DFT results

At the PET-OMat-S (machine-learned potential) level, As3GaIn3Sb (Pm, #6) shows a unit cell volume of 238.6 Å³ and a number of formula units Z of 1.